First-principles data

PET-OMat-S (machine-learned potential) predicts that Sc2SeTe2 (Cc) (+4.5% shear strain between [010] and [001]) has a total energy per atom referenced to zero strain of 5.857 meV per atom and a shear stress component of 1.453 GPa.
PET-MAD-S 1.6 (machine-learned potential) predicts that B19 PtTi (+2% biaxial strain in the (100) plane) has a total energy per atom referenced to zero strain of 11.45 meV per atom and a mean in-plane stress σ_∥ (positive = tensile) of 5.537 GPa.
r2SCAN gives Cr5V3 (P4/mmm) (+2% biaxial strain in the (110) plane) (remark: doubtful) a total energy per atom referenced to zero strain of 10.24 meV per atom.
MACE-MPA-0 (machine-learned potential) gives Al2Ba3GaIr3Sr3 (Cm) (+0.8% uniaxial strain along [010]) a total energy per atom referenced to zero strain of 0.228 meV per atom and a uniaxial stress (+ tensile, − compressive) of 0.260 GPa.
PET-MAD-S 1.6 (machine-learned potential) predicts that ordered Sc0.5Al0.5N (Pmc2_1) (+1.5% uniaxial strain along [010], other dimensions held) (remark: doubtful: it relaxed to a cell whose proportions differ from the given one's by over 8%) has a total energy per atom referenced to zero strain of 2.293 meV per atom and a uniaxial stress (+ tensile, − compressive) of 4.001 GPa.
r2SCAN predicts that AuGeTe4 (C2/m) (+2.4% biaxial strain in the (010) plane) (remark: doubtful) has a total energy per atom referenced to zero strain of 3.871 meV per atom.
r2SCAN predicts that ordered Ga0.5Al0.5N (Cm) (+2.25% uniaxial strain along [100], other dimensions held) has a total energy per atom referenced to zero strain of 6.218 meV per atom and a uniaxial stress (+ tensile, − compressive) of 8.027 GPa.
PBEsol gives Al2Ru (Fddd) (+0.75% uniaxial strain along [010]) a total energy per atom referenced to zero strain of 0.689 meV per atom and a uniaxial stress (+ tensile, − compressive) of 2.243 GPa.
PBEsol gives C4GeSi3Ta2 (I-4m2) (-3% biaxial strain in the (110) plane) (remark: doubtful) a total energy per atom referenced to zero strain of 16.85 meV per atom.
r2SCAN predicts that MoCr2Ge (Ama2) (-2% biaxial strain in the (010) plane) (remark: doubtful) has a total energy per atom referenced to zero strain of 15.70 meV per atom.
LAK predicts that Ba2N4TiZr (P4mm) (+2.4% biaxial strain in the (001) plane, other dimensions held) has a total energy per atom referenced to zero strain of 16.88 meV per atom and a mean in-plane stress σ_∥ (positive = tensile) of 6.215 GPa.
PET-MAD-S 1.6 (machine-learned potential) predicts that c-boron arsenide (+1.5% uniaxial strain along [001]) has a total energy per atom referenced to zero strain of 2.305 meV per atom and a uniaxial stress (+ tensile, − compressive) of 3.494 GPa.